First-principles data

Formula; Space group; Functional; Result
diindium tritelluride (In2Te3); P3m1, no. 156; rVV10; volume of the conventional unit cell (5 atoms) 193.5 Å³
Zn2SSe; Cm; r2SCAN; "volume of the conventional unit cell 337.8 Å³; number of atoms in the cell 16"
CdInPSe; R3m, no. 160; r2SCAN; "volume of the conventional unit cell (hexagonal axes, Z = 3) 326.1 Å³; volume per atom 27.17 Å³"
Rh6VW; P4/mmm, no. 123; HSEsol; "volume of the conventional unit cell (Z = 1) 106.2 Å³; volume per atom 13.27 Å³"
AsGa2In5Sb6; R3m, no. 160; PBEsol; "volume of the conventional unit cell (hexagonal axes) 1343 Å³; number of atoms in the cell 42"
Cu2Ge2O5; C2; r2SCAN; "volume of the conventional unit cell 1317 Å³; number of atoms in the cell 126"
BaIn2Se5Sr; Cmcm, no. 63; r2SCAN; "volume of the conventional unit cell 2373 Å³; number of formula units Z 8"
MoPt2-type Pt2V; Immm, no. 71; optB86b-vdW; "volume of the conventional unit cell 86.70 Å³; number of formula units Z 2"
As4HfK4Mn2; I-42m, no. 121; r2SCAN+rVV10; "volume of the conventional unit cell (Z = 2) 611.2 Å³; volume per atom 27.78 Å³"
Ta2W3; R-3m; PBEsol; volume of the conventional unit cell (hexagonal axes, 15 atoms) 245.0 Å³
wurtzite indium(III) antimonide; -; PBE; "volume of the conventional unit cell 145.6 Å³; number of atoms in the cell 4; volume per atom 36.40 Å³"
As2Ga3InP2; P-4m2, no. 115; PBEsol; "volume of the conventional unit cell 180.8 Å³; number of formula units Z 1"
A15 IrTi3; Pm-3n, no. 223; r2SCAN; "volume of the conventional unit cell 125.3 Å³; number of formula units Z 2"
CdGeIn4O8; R3m, no. 160; SevenNet-l3i5 (machine-learned potential); volume of the conventional unit cell (hexagonal axes, Z = 3) 607.3 Å³
C3Cr2Hf2; C2/m, no. 12; PBEsol; volume of the conventional unit cell (14 atoms) 159.7 Å³
HfFeAs2; P4/nmm; r2SCAN+rVV10; "volume of the conventional unit cell 131.2 Å³; number of atoms in the cell 8"
AuLa4Rh3; Pmm2, no. 25; r2SCAN; volume of the conventional unit cell (8 atoms) 196.6 Å³
double perovskite Ba2NbO6Sc; Fm-3m, no. 225; PET-OMat-S (machine-learned potential); "volume of the conventional unit cell 578.7 Å³; number of atoms in the cell 40"
AsCdP3Si2Zn; P1, no. 1; r2SCAN; "volume of the conventional unit cell 165.3 Å³; number of atoms in the cell 8"
Be4SeTe4Zn; R3m, no. 160; HSE06; volume of the conventional unit cell (hexagonal axes, 60 atoms) 1350 Å³
NZnZr2; Cmcm, no. 63; PBEsol; volume of the conventional unit cell (16 atoms) 243.4 Å³
calomel (mercury(I) chloride); -; r2SCAN+D4; volume of the conventional unit cell (8 atoms) 219.6 Å³
AuGa3; Fm-3m, no. 225; PBE+D3(BJ); "volume of the conventional unit cell 283.2 Å³; number of formula units Z 4"
CaGaLi; P-6m2, no. 187; r2SCAN; "volume of the conventional unit cell 209.4 Å³; number of formula units Z 3"